Calculated properties

monoclinic hafnium tantalum molybdenum carbide (HfTaMoC3) (C2/c) by PET-MAD-S 1.6 (machine-learned potential) -> conventional cell volume 267.9 Å³, number of formula units Z 4